Computed values

orthorhombic Al2 S1 Te2 in Imm2, at the lattice parameters of Ga$_2$STe$_2$ / hybrid DFT (HSE06) / computed direct band gap: 3.424 eV